Crystal & Symmetry & Functional & Average distance between Se and its 6 nearest neighbours [Å] & Average distance between S and its 6 nearest neighbours [Å] \\
\hline
Sn$_{2}$GeSeS$_{2}$ & Cm & DFT-PBEsol & 2.862 & 2.857 \\